First-principles data

tetragonal Cr<sub>3</sub>Rh<sub>4</sub>(100) (I4/mmm) (6.6 Å thin film) was studied in PBEsol (remark: doubtful), where its surface energy equals 2.79 J/m2.
SnS on ZrNI was studied in r2SCAN+rVV10 with HSE06 band edges (remark: this method failed a lab check: barrier for holes), where its hole barrier from the lower sheet into the upper equals -0.341 eV.
Within PBEsol+DMFT, θ-MnN (I4/mmm) (+2.4% biaxial strain in the (001) plane) is found to have a largest lasting moment of a d shell in the paramagnet of 3.781 μB and a largest instantaneous moment of a d shell of 3.945 μB.
Within r²SCAN, PrBiCu2O2S2 (P4mm) is found to have an electron effective mass of 0.31 m_e.
tetragonal WRu<sub>3</sub>Ga<sub>2</sub> (P4/mmm) was studied in r²SCAN, where its states at the Fermi level per eV per atom of its element (W 5d) equals 1.37, its states at the Fermi level per eV per atom of its element (Ru 4d) equals 0.60, its states at the Fermi level per eV per atom of its element (Ga 4s) equals 0.014 and its states at the Fermi level per eV per atom of its element (Ga 4p) equals 0.086.
Within r²SCAN, Mg4ScS5 (I4/mmm) is found to have a states at the Fermi level of 0.16 per eV per atom.
Within r2SCAN+rVV10 with HSE06 band edges, the point defect V<sub>Cu</sub> in triclinic CuP<sub>10</sub> (P-1) (Wyck. 2i, x/a = 0.23, y/b = 0.12, z/c = 0.47) (remark: further charges may be stable) is found to have a unpaired electrons (charge +1) of 0.00, a unpaired electrons (charge 0) of 1 and a unpaired electrons (charge -1) of 0.00.
Within r²SCAN, orthorhombic Al<sub>5</sub>P<sub>3</sub>S<sub>3</sub> (Pmm2) (for T = 600 K) is found to have a frequency below which heat is carried in 100 nm grains (50%) of 104 cm-1 and a frequency below which heat is carried in 100 nm grains (90%) of 226 cm-1.